[revTPSS] Sc2BGe2 (space group I4/mmm): volume of the unit cell (10 atoms) = 184.2 Å³
[PET-OMAD-S (machine-learned potential)] MgGeN2 (space group P21/c): volume of the unit cell = 198.7 Å³, number of formula units Z = 4
[DFT (PBEsol)] MnTiHfBa3O9 (space group P3m1): volume of the unit cell (Z = 1) = 190.5 Å³
[DFT (PBEsol)] ScCoFeGe2 (space group F222): volume of the unit cell (20 atoms) = 289.2 Å³
[DFT (PBEsol)] Ti2ScKO6 (space group Pmm2): volume of the unit cell (Z = 1) = 123.0 Å³, volume per atom = 12.30 Å³
[rev-vdW-DF2] NbVO5 (space group P4/nmm): volume of the unit cell (14 atoms) = 187.5 Å³
[DFT (PBEsol)] CuW2Ti2 (space group Cm): volume of the unit cell = 150.9 Å³, number of atoms in the cell = 10
[r2SCAN meta-GGA] Ti3In3Al2 (space group P-62m): volume of the unit cell (8 atoms) = 147.8 Å³, volume per atom = 18.47 Å³
[PET-OMat-S (machine-learned potential)] FeCaC (space group P4/nmm): volume of the unit cell = 98.29 Å³, number of formula units Z = 2, volume per atom = 16.38 Å³
[vdW-DF3-opt1] CuMgP (space group P-62m): volume of the unit cell (Z = 3) = 130.5 Å³
[HSE06 hybrid DFT] PdF2 (space group Pbca): volume of the unit cell (Z = 8) = 353.5 Å³, volume per atom = 14.73 Å³
[r2SCAN meta-GGA] LaPbS2F (space group P4/nmm): volume of the unit cell (10 atoms) = 243.0 Å³